Q: What does MACE-MPA-0 (machine-learned potential) give for ScCdNi4 in F-43m, no. 216?
A: The unit cell volume (24 atoms) is 327.2 Å³.